Computed values

At the r2SCAN+rVV10 level, ordered Li₂Se₀.₂₅S₀.₇₅ (Pm-3m) (remark: doubtful: it includes the strain energy of another functional's geometry) shows a mixing energy relative to Li₂S and Li₂Se in the Fm-3m structure of 5.139 meV atom⁻¹.